Computed values

| Formula | Space group | Method | Result |
|---|---|---|---|
| ordered Mo0.375W0.625 | Im-3m | DFT-HSE06 | volume of the conventional unit cell (16 atoms) 250.8 Å³ |
| ordered Ga0.5Al0.5P | P-4m2 | PET-OMat-S (machine-learned potential) | unit cell volume (4 atoms) 83.52 Å³ |
| Hf2N4TiZr | P2/m | PET-OMAD-S (machine-learned potential) | cell volume V 88.13 Å³; number of formula units Z 1 |
| AsF6K | R-3m | DFT-r2SCAN | cell volume V (hexagonal axes) 337.0 Å³; number of formula units Z 3; volume per atom 14.04 Å³ |
| GeNiPdSi | P21/m | DFT-PBEsol | unit-cell volume (Z = 2) 111.1 Å³ |
| C2TaW | P4/mmm | PET-OMAD-S (machine-learned potential) | cell volume V 42.42 Å³; number of atoms in the cell 4 |
| GeI2Sr4Te | P2/m | DFT-PBEsol | cell volume V 296.4 Å³; number of formula units Z 1; volume per atom 37.05 Å³ |
| ordered Cd0.5Hg0.5Se | R3m | Stillinger-Weber (force field) | unit cell volume (hexagonal axes, 12 atoms) 335.0 Å³ |
| HfRu3Zr2 | P-3m1 | DFT-PBEsol | unit-cell volume 201.0 Å³; number of atoms in the cell 12 |
| Ca3Zn2O5 | Pmn21 | DFT-r2SCAN | unit cell volume (40 atoms) 522.0 Å³; volume per atom 13.05 Å³ |
| S4Te2Zr3 | P-3m1 | r2SCAN+rVV10 | conventional cell volume (9 atoms) 229.4 Å³; volume per atom 25.48 Å³ |
| AsBr3CdCl3Rb | P1 | DFT-r2SCAN | conventional cell volume 302.5 Å³; number of formula units Z 1; volume per atom 33.61 Å³ |
| CaGe2LaNi4 | P-6m2 | PET-OMat-S (machine-learned potential) | volume of the unit cell 143.7 Å³; number of formula units Z 1 |
| AlB5N6 | P3m1 | PET-OMAD-S (machine-learned potential) | conventional cell volume 79.44 Å³; number of atoms in the cell 12; volume per atom 6.620 Å³ |
| fluorite-type F2Mg | - | DFT-PBEsol | volume of the conventional unit cell (Z = 4) 120.3 Å³ |
| BaZrSe3 | Cmmm | DFT-PBEsol | unit cell volume (Z = 4) 557.6 Å³ |